At the PBE level, AlAs₂B (space group R3m, rhombohedral) shows a volume of the unit cell (hexagonal axes, 12 atoms) of 224.5 Å³.
According to r²SCAN+rVV10, famatinite Cu₃S₄Sb has a volume of the unit cell (Z = 2) of 305.8 Å³.
At the SOGGA11-X level, CdHg2Te3 (space group Cmc21) shows a volume of the unit cell of 868.7 Å³, a number of formula units Z of 4 and a volume per atom of 36.19 Å³.
At the PBE level, C₂TaV (space group P4/mmm, tetragonal) shows a volume of the unit cell (4 atoms) of 41.25 Å³.
At the r2SCAN level, K₃NpO₈Si₂ (space group C2/m, monoclinic) shows a volume of the unit cell (28 atoms) of 425.9 Å³.
According to PBEsol, Mn2NiO3 (space group P-3m1) has a volume of the unit cell of 58.74 Å³ and a number of atoms in the cell of 6.
At the PBEsol level, calcium dichloride (CaCl₂) (space group Fm-3m, cubic) shows a volume of the unit cell of 291.5 Å³ and a number of formula units Z of 4.
At the r2SCAN level, MgRuSc (space group Cmcm, orthorhombic) shows a volume of the unit cell (Z = 4) of 211.7 Å³.
At the r2SCAN level, LaN₂Zr₂ (space group Immm, orthorhombic) shows a volume of the unit cell of 174.2 Å³ and a number of atoms in the cell of 10.
According to PBE, Co3In4Ga3 (space group Im-3m) has a volume of the unit cell (Z = 4) of 728.4 Å³ and a volume per atom of 18.21 Å³.
According to r²SCAN+rVV10, As₂BaPd (space group Pmma, orthorhombic) has a volume of the unit cell (Z = 2) of 215.8 Å³.
At the HSE06 level, Ca2LaSe3 (space group Immm) shows a volume of the unit cell (Z = 2) of 321.8 Å³ and a volume per atom of 26.82 Å³.
At the LDA level, CuPt-ordered InGaP2 (space group R3m) shows a volume of the unit cell (hexagonal axes, 12 atoms) of 267.4 Å³.
At the SevenNet-l3i5 (machine-learned potential) level, Cl₆FeKY (space group P312, trigonal) shows a volume of the unit cell (9 atoms) of 267.0 Å³ and a volume per atom of 29.67 Å³.
According to r2SCAN, Al₅Lu₂O₁₂Sc (space group I4₁/acd, tetragonal) has a volume of the unit cell of 1654 Å³ and a number of atoms in the cell of 160.
According to r2SCAN, CaO₃Re (space group Imm2, orthorhombic) has a volume of the unit cell of 314.8 Å³ and a number of atoms in the cell of 20.
At the r2SCAN level, C₅Si₄Zr (space group I-4, tetragonal) shows a volume of the unit cell of 228.0 Å³ and a number of atoms in the cell of 20.
According to r²SCAN+rVV10, AlAsO₆Pb (space group P312, trigonal) has a volume of the unit cell (Z = 1) of 93.78 Å³.
According to PET-OMat-S (machine-learned potential), Cd₂S₅SeTe₂Zn₆ (space group Cm, monoclinic) has a volume of the unit cell of 778.1 Å³ and a number of atoms in the cell of 32.
According to PET-OMAD-S (machine-learned potential), bismuth oxytelluride (Bi₂O₂Te) (space group I4/mmm, tetragonal) has a volume of the unit cell (Z = 2) of 198.4 Å³.
According to optB86b-vdW, LaRhH6 (space group R-3m) has a volume of the unit cell (hexagonal axes, Z = 3) of 217.0 Å³.
At the PBE level, NiSi2 (space group Fm-3m) shows a volume of the unit cell (12 atoms) of 161.4 Å³ and a volume per atom of 13.45 Å³.
According to MACE-MPA-0 (machine-learned potential), Cs2Cd2OSe2 (space group C2/m) has a volume of the unit cell (Z = 2) of 431.8 Å³.
At the r2SCAN level, antimony chloride oxide (SbOCl) (space group P2₁/c, monoclinic) shows a volume of the unit cell of 256.8 Å³, a number of atoms in the cell of 12 and a volume per atom of 21.40 Å³.